Simulation summary

With MACE-MPA-0 (machine-learned potential), we obtain for Y4HfRh5 (space group P4/mmm) a cell volume of 197.9 Å³, a number of formula units Z of 1 and a volume per atom of 19.79 Å³. With r2SCAN meta-GGA, we obtain for rhombohedral ordered Ga0.5Al0.5P0.5Sb0.5 (space group R3m) a cell volume V (hexagonal axes, 12 atoms) of 293.6 Å³. With r2SCAN meta-GGA, we obtain for rhombohedral KFeF6 (space group R-3m) a unit cell volume (hexagonal axes, 24 atoms) of 332.0 Å³. With HSE06 hybrid DFT, we obtain for tetragonal Li4SrN2 (space group I4_1/amd) a conventional cell volume (28 atoms) of 383.0 Å³. With r2SCAN+D3(BJ), we obtain for trigonal HfZrTiTe6 (space group P312) a cell volume V (9 atoms) of 265.7 Å³. With SOGGA11, we obtain for Au8Zn2Al (space group C2/m) a conventional cell volume of 367.7 Å³ and a number of atoms in the cell of 22. With r2SCAN meta-GGA, we obtain for orthorhombic WO3 (tungstic oxide) (space group P2_12_12_1) a volume of the unit cell (16 atoms) of 212.5 Å³. Calculations on hexagonal La3BeTiS7 (space group P6_3) with r2SCAN meta-GGA yield a conventional cell volume (Z = 2) of 539.0 Å³. With r2SCAN+rVV10, we obtain for monoclinic LaAgMgTe3 (space group P2_1/m) a cell volume (Z = 2) of 344.4 Å³. Calculations on orthorhombic NaTaO3 (space group Pnma) with DFT (PBE) yield a unit cell volume of 242.6 Å³, a number of formula units Z of 4 and a volume per atom of 12.13 Å³. Calculations on C2H7N3O2 (space group P-1) with rVV10 yield a unit cell volume of 218.0 Å³ and a number of formula units Z of 2. With bond-order (force field), we obtain for CdZn2Te3 (space group I-4m2) a cell volume (12 atoms) of 353.6 Å³ and a volume per atom of 29.47 Å³. Calculations on rhombohedral LaYAl2O6 (space group R32) with DFT (PBE) yield a unit cell volume (hexagonal axes) of 322.7 Å³ and a number of formula units Z of 3. Calculations on orthorhombic Ag2GeS3 (space group Cmc2_1) with DFT (PBEsol) yield a volume of the conventional unit cell (Z = 4) of 518.1 Å³ and a volume per atom of 21.59 Å³. Calculations on Ga3Al (space group P4/mmm) with DFT (PBEsol) yield a unit cell volume of 69.58 Å³ and a number of formula units Z of 1. With DFT (PBEsol), we obtain for TiNb2MoN4 (space group P3m1) a conventional cell volume (Z = 1) of 81.60 Å³.